First-principles data

According to HSE06, FeSbO4 in Cmmm, no. 65 has a calculated bandgap energy of 3.20 eV.